DFT results

Task: estimate the r²SCAN + spin-orbit coupling result for conduction electrons in CaP7 (space group #14) (remark: The undoped crystal's own electrons and holes change the coefficient by 10 μV/K or more up to 10¹⁸ per cm³ at 900 K, and the second set's often at heavier doping and lower temperature too. Those values hang on the gap, and on giving electrons and holes the same relaxation time. r2SCAN usually makes a gap too narrow. HSE06 gives these bands a gap of 1.62 eV).
Answer: Seebeck coefficient at 600 K (doping 1e+18 per cm³) -610 μV/K, Seebeck coefficient at 600 K (doping 1e+19 per cm³) -413 μV/K, Seebeck coefficient at 600 K (doping 1e+20 per cm³) -225 μV/K and Seebeck coefficient at 600 K (doping 1e+21 per cm³) -85 μV/K

Q: What does HSE06 + spin-orbit coupling give for positive charge carriers (holes) in BaOCNI (space group #62)?
A: The Seebeck coefficient at 600 K (doping 1e+18 per cm³) is 696 μV/K, the Seebeck coefficient at 600 K (doping 1e+19 per cm³) is 497 μV/K, the Seebeck coefficient at 600 K (doping 1e+20 per cm³) is 300 μV/K and the Seebeck coefficient at 600 K (doping 1e+21 per cm³) is 109 μV/K.

Task: estimate the HSE06 + spin-orbit coupling result for positive charge carriers (holes) in wurtzstannite copper zinc tin sulfide.
Answer: Seebeck coefficient at 600 K (doping 1e+18 per cm³) 632 μV/K, Seebeck coefficient at 600 K (doping 1e+19 per cm³) 436 μV/K, Seebeck coefficient at 600 K (doping 1e+20 per cm³) 252 μV/K and Seebeck coefficient at 600 K (doping 1e+21 per cm³) 113 μV/K

Q: What does r²SCAN + spin-orbit coupling give for holes in r-BS (space group R-3m)?
A: The Seebeck coefficient at 600 K (doping 1e+18 per cm³) is 566 μV/K, the Seebeck coefficient at 600 K (doping 1e+19 per cm³) is 368 μV/K, the Seebeck coefficient at 600 K (doping 1e+20 per cm³) is 180 μV/K and the Seebeck coefficient at 600 K (doping 1e+21 per cm³) is 50 μV/K.